DFT results

crystal  symmetry  system  functional  remark  result
Y<sub>2</sub>MoO<sub>4</sub>(SeO<sub>3</sub>)<sub>2</sub>  P-1  -  r²SCAN  -  m<sub>h</sub>* (5° from b) 7.0 m_e; m<sub>h</sub>* (15° from a*) 12 m_e; m<sub>h</sub>* (11° from c*) 24 m_e
Mg-Co-Al compound MgCoAl<sub>5</sub>  P4/mmm  -  r²SCAN  -  spectral extent of optical hyperbolicity 0.00 eV; mean ε2 over 800–2500 nm (interband only, no Drude term) 45
Be<sub>2</sub>Si<sub>2</sub>As<sub>3</sub>P  C2  manganese at the beryllium position, in the growth regime where the defect forms most readily  r²SCAN with HSE06 band edges  further charges may be stable  formation energy at the VBM for charge state -1 2.54 eV
Fe-Rh-Ir compound Fe<sub>2</sub>RhIr<sub>6</sub>  P-1  -  r²SCAN  -  elastic constant C<sub>11</sub> 517 GPa; elastic constant C<sub>12</sub> 199 GPa; elastic constant C<sub>13</sub> 193 GPa; elastic constant C<sub>22</sub> 509 GPa; elastic constant C<sub>23</sub> 185 GPa; elastic constant C<sub>33</sub> 544 GPa